Computed values

| compound | symmetry | theory | result |
|---|---|---|---|
| cubic Ca12Ni6Ga | Im-3, no. 204 | DFT-r2SCAN | unscreened plasma frequency 2.27 eV; root mean square (RMS) electron velocity on the Fermi surface 3.33 ×10⁵ m/s; bulk resistivity × electron mean free path 32.8 ×10⁻¹⁶ Ω m²; degree of spin polarization of the current -42 % |
| orthorhombic La4AlSnO | Cmcm, no. 63 | DFT-r2SCAN | unscreened plasma frequency 2.02 eV; root mean square (RMS) electron velocity on the Fermi surface 2.54 ×10⁵ m/s; bulk resistivity × electron mean free path 33.0 ×10⁻¹⁶ Ω m²; minimum plasma energy ħω_p 1.93 eV; ωp,max 2.16 eV; ρλ product along the best axis 28.1 ×10⁻¹⁶ Ω m² |
| trigonal NiPo2 | P-3m1, no. 164 | r²SCAN+rVV10 | unscreened plasma frequency 5.37 eV; root mean square (RMS) electron velocity on the Fermi surface 6.98 ×10⁵ m/s; bulk resistivity × electron mean free path 13.1 ×10⁻¹⁶ Ω m²; minimum plasma energy ħω_p 4.74 eV; ωp,max 5.66 eV; ρλ product along the best axis 12.4 ×10⁻¹⁶ Ω m² |
| La2Ga3Si | P-6m2 | DFT-r2SCAN | unscreened plasma frequency 3.80 eV; root mean square (RMS) electron velocity on the Fermi surface 5.79 ×10⁵ m/s; bulk resistivity × electron mean free path 20.2 ×10⁻¹⁶ Ω m²; minimum plasma energy ħω_p 3.11 eV; ωp,max 4.11 eV; ρλ product along the best axis 17.7 ×10⁻¹⁶ Ω m² |
| orthorhombic CaRh2In3 | Cmcm, no. 63 | DFT-r2SCAN | unscreened plasma frequency 3.71 eV; root mean square (RMS) electron velocity on the Fermi surface 4.75 ×10⁵ m/s; bulk resistivity × electron mean free path 19.1 ×10⁻¹⁶ Ω m²; minimum plasma energy ħω_p 2.87 eV; ωp,max 4.26 eV; ρλ product along the best axis 14.6 ×10⁻¹⁶ Ω m² |
| trigonal IrPtSn2 | P-3m1, no. 164 | DFT-r2SCAN | unscreened plasma frequency 7.04 eV; root mean square (RMS) electron velocity on the Fermi surface 10.1 ×10⁵ m/s; bulk resistivity × electron mean free path 10.2 ×10⁻¹⁶ Ω m²; minimum plasma energy ħω_p 5.52 eV; ωp,max 7.69 eV; ρλ product along the best axis 8.77 ×10⁻¹⁶ Ω m² |
| orthorhombic Y4Ni3Ge12 | Pmm2, no. 25 | DFT-r2SCAN | unscreened plasma frequency 3.91 eV; root mean square (RMS) electron velocity on the Fermi surface 6.74 ×10⁵ m/s; bulk resistivity × electron mean free path 23.9 ×10⁻¹⁶ Ω m²; minimum plasma energy ħω_p 1.49 eV; ωp,max 4.92 eV; ρλ product along the best axis 14.8 ×10⁻¹⁶ Ω m² |
| tetragonal MnAu4Sn | P4/mmm, no. 123 | DFT-r2SCAN | unscreened plasma frequency 5.35 eV; root mean square (RMS) electron velocity on the Fermi surface 8.38 ×10⁵ m/s; bulk resistivity × electron mean free path 15.8 ×10⁻¹⁶ Ω m²; minimum plasma energy ħω_p 3.04 eV; ωp,max 6.19 eV; ρλ product along the best axis 12.2 ×10⁻¹⁶ Ω m² |